First-principles data

r²SCAN+rVV10 predicts that ZrNiGe [Pnma] has a unit-cell volume (12 atoms) of 184.8 Å³ and a volume per atom of 15.40 Å³.